formula & space group & theory & B (hydrostatic compression) [GPa] \\
\hline
bismuth selenide (Bi₂Se₃) & Immm, No. 71 & r2SCAN+rVV10, under hydrostatic pressure & 26 \\
KTlWO₄ & P1̄, No. 2 & r2SCAN+rVV10, under hydrostatic pressure & 19 \\
fluorite-type strontium bromide & - & r2SCAN+rVV10, under hydrostatic pressure & 33 \\
LuAgOSe & P4/nmm, No. 129 & r2SCAN+rVV10, under hydrostatic pressure & 91 \\